Computed values

[LDA (VWN)] cubic Ga1 Mn1 Pd2 [#225] (remark: another spin order may be lower): net magnetic moment = 4.00 μB per formula unit
[r²SCANh] CaCu8Cd15In7BS32 [P1]: net magnetic moment = 0.00 μB per formula unit
[r²SCAN] triclinic S9 Tm4 Y2 [#2] (remark: 4f moments left out): net magnetic moment = 0.00 μB per formula unit
[HSE] TiAuAg [I4mm] (remark: another spin order may be lower): net magnetic moment = 0.80 μB per formula unit
[r²SCAN] tetragonal Ga2 Mn1 Ni1 [#123]: net magnetic moment = 3.05 μB per formula unit
[GGA-PBE] monoclinic Ag1 F8 Pb1 [#12]: net magnetic moment = 0.00 μB per formula unit
[r²SCAN+U] rhombohedral Cr1 F6 Yb1 [#148]: net magnetic moment = 2.0 μB per formula unit
[vdW-DF2] orthorhombic Co2 Fe5 Mn1 [#47] (remark: another spin order may be lower): net magnetic moment = 17.33 μB per formula unit
[HSE] tetragonal Ir2 Sn1 U2 [#127] (remark: other calculations of this phase find no net moment): net magnetic moment = 4.30 μB per formula unit
[MS-B86bl] Ce2MnCuSi4 [Amm2] (remark: another spin order may be lower): net magnetic moment = 2.16 μB per formula unit
[r²SCAN] orthorhombic Rh1 Sn4 Sr1 [#63]: net magnetic moment = 0.00 μB per formula unit
[GGA-PBEsol] LuMgNi4 [F-43m]: net magnetic moment = 0.00 μB per formula unit
[r²SCAN] tetragonal Co4 Cu4 Ru1 [#139] (remark: another spin order may be lower): net magnetic moment = 9.21 μB per formula unit
[GGA-PBEsol] tetragonal As1 Ba1 Mn2 P1 [#107] (remark: other calculations of this phase find no net moment): net magnetic moment = 2.98 μB per formula unit
[HSE] rhombohedral O3 Ti1 V1 [#161] (remark: not the ground state): net magnetic moment = 3.0 μB per formula unit
[r²SCAN] Ca2Nb2O7 [Fd-3m]: net magnetic moment = 0.00 μB per formula unit
[r²SCAN+rVV10] tetragonal Hg1 Po2 Ra1 [#140]: net magnetic moment = 0.00 μB per formula unit
[r²SCAN] wurtzite-stannite Cu₂ZnGeSe₄: net magnetic moment = 0.00 μB per formula unit
[GGA-PBE] GdRh [Pm-3m]: net magnetic moment = 7.01 μB per formula unit
[r²SCAN] tetragonal O4 Ru1 W1 [#113]: net magnetic moment = 0.00 μB per formula unit
[HSE] rhombohedral Al1 Cd1 S1 Sb1 [#160]: net magnetic moment = 0.00 μB per formula unit
[HSE] trirutile-type Bi₂MgO₆: net magnetic moment = 0.00 μB per formula unit
[r²SCAN+rVV10] AgAuS [Fddd]: net magnetic moment = 0.00 μB per formula unit
[r²SCAN+rVV10] KAgSc2O4 [P-3m1]: net magnetic moment = 0.00 μB per formula unit
[LDA (VWN)] ScCo2Sn [Fm-3m] (remark: other calculations of this phase find no net moment): net magnetic moment = 1.03 μB per formula unit
[r²SCAN] cubic Hg2 O4 V1 [#227]: net magnetic moment = 0.00 μB per formula unit
[r²SCAN] CaFeO2 [P-421m]: net magnetic moment = 0.00 μB per formula unit
[r²SCAN] orthorhombic Ni23 Pt19 [#65] (remark: the magnetic order is undecided): net magnetic moment = 26.63 μB per formula unit
[GGA-PBEsol] YFe6Si6 [P6/mmm] (remark: other calculations of this phase find no net moment): net magnetic moment = 6.50 μB per formula unit
[r²SCAN+rVV10] tetragonal Be1 Mn1 Se2 [#122]: net magnetic moment = 0.00 μB per formula unit
[r²SCAN+rVV10] cubic Hf2 Li1 S4 [#227]: net magnetic moment = 0.00 μB per formula unit
[r²SCAN] cubic Fe3 O4 [#227] (remark: not the ground state): net magnetic moment = 9.94 μB per formula unit